Task: estimate the r2SCAN+rVV10 result for germanous oxide (GeO) [Pca2₁].
Answer: modulus of hydrostatic compression 21.4 GPa

Task: estimate the r2SCAN result for Zn3Ti2O7 [Cmc21].
Answer: modulus of hydrostatic compression 169 GPa

Task: estimate the r2SCAN+rVV10 result for In₂Zn₅Te₈ [I4̄m2].
Answer: modulus of hydrostatic compression 41.5 GPa

Task: estimate the r2SCAN+rVV10 result for ScCa₃Te₄ [Cmmm].
Answer: modulus of hydrostatic compression 47.0 GPa

Q: What does r2SCAN give for CaGeS₂ [Pmc2₁]?
A: The modulus of hydrostatic compression is 43.1 GPa.

Task: estimate the r2SCAN result for GaAg₂Ba₅ [I4/mcm].
Answer: modulus of hydrostatic compression 17.2 GPa

Q: What does r2SCAN give for CoBa₃ON₂ [P4/mmm]?
A: The modulus of hydrostatic compression is 64.9 GPa.